Simulation summary

According to r2SCAN, gamma-BaAlF₅ has a linear pressure coefficient of Eg of 115 meV/GPa, a calculated band gap volume deformation potential of -6.56 eV, a calculated logarithmic volume derivative of the minimum direct bandgap of -6.56 eV and a bulk modulus −V(∂P/∂V) of 57.2 GPa. At the r2SCAN+rVV10 level, BaPd2Se4 [P21/m] shows a linear pressure coefficient of Eg of -42.6 meV/GPa, a calculated band gap volume deformation potential of 1.91 eV, a calculated logarithmic volume derivative of the minimum direct bandgap of 1.64 eV and a bulk modulus −V(∂P/∂V) of 44.9 GPa.